{"compound": "ZrAgGa", "space_group": "#194", "method": "PET-OMat-S (machine-learned potential)", "lowest optical phonon at the zone centre (negative if imaginary) [cm⁻¹]": -49.16}
{"compound": "ScPt2Zn", "space_group": "I4/mmm", "system": "-2.25% uniaxial strain along [100], other dimensions held", "method": "MACE-MPA-0 (machine-learned potential)", "lowest optical phonon at the zone centre (negative if imaginary) [cm⁻¹]": 95.67}
{"compound": "RbLiZnF6", "space_group": "#149", "system": "at the lattice parameters of RbLiHgF6", "method": "PET-MAD-S 1.6 (machine-learned potential)", "lowest optical phonon at the zone centre (negative if imaginary) [cm⁻¹]": 59.49}
{"compound": "tellurium trioxide (TeO3)", "space_group": "#167", "system": "-3% equibiaxial strain in (0001)", "method": "r²SCAN", "lowest optical phonon at the zone centre (negative if imaginary) [cm⁻¹]": 224.6}
{"compound": "pyrite-type SiN2", "system": "+2% [111] uniaxial strain", "method": "N12", "lowest optical phonon at the zone centre (negative if imaginary) [cm⁻¹]": 411.2, "mean electronic relative permittivity": 5.457, "long-wavelength refractive index (mean over directions)": 2.336, "birefringence (extraordinary less ordinary index)": 0.030}
{"compound": "Co5PdPt2", "space_group": "#160", "method": "SevenNet-l3i5 (machine-learned potential)", "lowest optical phonon at the zone centre (negative if imaginary) [cm⁻¹]": 31.74}
{"compound": "Pd2AuIn", "space_group": "#123", "method": "PBEsol", "lowest optical phonon at the zone centre (negative if imaginary) [cm⁻¹]": 101.2}
{"compound": "Mn3Ge", "space_group": "#194", "method": "SevenNet-0 (machine-learned potential)", "lowest optical phonon at the zone centre (negative if imaginary) [cm⁻¹]": 64.52}
{"compound": "ordered Ba0.5Sr0.5NiRuGe2", "space_group": "#21", "system": "at the lattice parameters of BaCaNi2Ru2Ge4", "method": "MACE-MPA-0 (machine-learned potential)", "lowest optical phonon at the zone centre (negative if imaginary) [cm⁻¹]": 70.52}
{"compound": "NaCuAsO4", "space_group": "#82", "method": "PBEsol", "lowest optical phonon at the zone centre (negative if imaginary) [cm⁻¹]": 105.1}
{"compound": "BaZnGa", "space_group": "#129", "method": "PBEsol", "lowest optical phonon at the zone centre (negative if imaginary) [cm⁻¹]": 54.31, "resistivity from phonons at 300 K (in the basal plane) [μΩ cm]": 53.29, "resistivity from phonons at 300 K (along c) [μΩ cm]": 315.2, "electron-phonon coupling constant λ": 0.846, "electrons' mean free path at 300 K [nm]": 3.058}
{"compound": "BaSm2O3", "space_group": "#164", "method": "PBEsol", "lowest optical phonon at the zone centre (negative if imaginary) [cm⁻¹]": 78.18}
{"compound": "Y3CuIn2Al3", "space_group": "#189", "method": "PBEsol", "lowest optical phonon at the zone centre (negative if imaginary) [cm⁻¹]": 88.72, "resistivity from phonons at 300 K (in the basal plane) [μΩ cm]": 31.76, "resistivity from phonons at 300 K (along c) [μΩ cm]": 61.78, "electron-phonon coupling constant λ": 0.330, "electrons' mean free path at 300 K [nm]": 5.862}
{"compound": "Sn3InO", "space_group": "Pm-3m", "system": "+2% biaxial strain in the (001) plane", "method": "PBEsol", "lowest optical phonon at the zone centre (negative if imaginary) [cm⁻¹]": -189.8}
{"compound": "Ir3Mg", "space_group": "#65", "method": "rVV10", "lowest optical phonon at the zone centre (negative if imaginary) [cm⁻¹]": 55.32}
{"compound": "VRuNiAu", "space_group": "#47", "system": "at the lattice parameters of VRuPtAu", "method": "PBEsol", "lowest optical phonon at the zone centre (negative if imaginary) [cm⁻¹]": -111.6}
{"compound": "GeSn6C", "space_group": "#156", "method": "PBEsol", "lowest optical phonon at the zone centre (negative if imaginary) [cm⁻¹]": 22.42}
{"compound": "BaSr2GaO", "space_group": "#123", "method": "HSE06", "lowest optical phonon at the zone centre (negative if imaginary) [cm⁻¹]": 60.20}
{"compound": "Na3InI2Cl4", "space_group": "P-1", "method": "HSE06", "lowest optical phonon at the zone centre (negative if imaginary) [cm⁻¹]": 32.62}
{"compound": "ScV5", "space_group": "#65", "method": "r²SCAN", "lowest optical phonon at the zone centre (negative if imaginary) [cm⁻¹]": 95.68}
{"compound": "ordered Mg0.5Zn0.5O", "space_group": "#129", "method": "PBEsol", "lowest optical phonon at the zone centre (negative if imaginary) [cm⁻¹]": 123.8, "mean lattice thermal conductivity at 300 K [W/(m K)]": 13.89, "lattice thermal conductivity across the c axis at 300 K [W/(m K)]": 15.40, "lattice thermal conductivity along the c axis at 300 K [W/(m K)]": 10.87, "mean lattice thermal conductivity at 300 K with a single isotope of each element [W/(m K)]": 14.12}
{"compound": "TaRh", "space_group": "#123", "system": "at the lattice parameters of VRh", "method": "r²SCAN", "lowest optical phonon at the zone centre (negative if imaginary) [cm⁻¹]": 195.7}
{"compound": "Na3Ag3Sb2", "space_group": "#166", "system": "+2% axial strain along [0001] at fixed cross-section", "method": "PBEsol", "lowest optical phonon at the zone centre (negative if imaginary) [cm⁻¹]": 42.50}
{"compound": "LiTiRhPb", "space_group": "#216", "system": "+0.5% [001] uniaxial strain", "method": "PBEsol", "lowest optical phonon at the zone centre (negative if imaginary) [cm⁻¹]": 163.9, "mean electronic relative permittivity": 22.82, "long-wavelength refractive index (mean over directions)": 4.777}